When CdSnSTe in I-4m2 is calculated with PBEsol, the unit cell volume is 403.4 Å³ and the number of atoms in the cell is 16. When cubic CaF$_3$Rb is calculated with r2SCAN, the conventional cell volume (5 atoms) is 88.68 Å³.